Task: estimate the DFT (r2SCAN) result for Eu2Ni2Si in Immm.
Answer: volume 19 Å³/atom

Q: What does r²SCAN+rVV10 give for the Mg$_2$Si(111)/CaGeN$_2$(001) interface?
A: The work of separation is 1.56 J/m², the shortest distance across is 1.85 Å and the interface dipole is 0.14 eV.